First-principles data

We ran PBEsol on ScHOSe [P21/m] and found that its min. optical phonon freq. at Γ (imag. as negative) is 96.38 cm-1, its orientationally averaged electronic relative permittivity εr,∞ is 7.203 and its long-wavelength index of refraction (isotropic average) is 2.684. When rhombohedral CaGe₂Zn [R3̄m, rhombohedral] is calculated with PET-OMAD-S (machine-learned potential), the min. optical phonon freq. at Γ (imag. as negative) is 61.00 cm-1. We ran PBEsol on cubic Be₄OS₃ [P4̄3m, cubic] and found that its min. optical phonon freq. at Γ (imag. as negative) is 238.6 cm-1, its orientationally averaged electronic relative permittivity εr,∞ is 5.266, its long-wavelength index of refraction (isotropic average) is 2.295 and its Δn (ne − no) is 0.000. We ran PET-MAD-S 1.6 (machine-learned potential) on orthorhombic CGe₇ [Amm2, orthorhombic] (-1.6% biaxial strain in the (001) plane) and found that its min. optical phonon freq. at Γ (imag. as negative) is 62.52 cm-1. When triclinic Cd₂HgS₂Se [P1, triclinic] is calculated with PET-OMAD-S (machine-learned potential), the min. optical phonon freq. at Γ (imag. as negative) is 29.63 cm-1. We ran SevenNet-l3i5 (machine-learned potential) on MgCdPb2Sb4 [I-4] and found that its min. optical phonon freq. at Γ (imag. as negative) is 30.13 cm-1. We ran SevenNet-0 (machine-learned potential) on MgPtH4 [Immm] (remark: doubtful: it relaxed to a cell whose proportions differ from the given one's by over 8%) and found that its min. optical phonon freq. at Γ (imag. as negative) is 139.9 cm-1. When rhombohedral Hg₂S₂Se₃Zn₃ [R3m, rhombohedral] is calculated with PBEsol, the min. optical phonon freq. at Γ (imag. as negative) is 21.06 cm-1.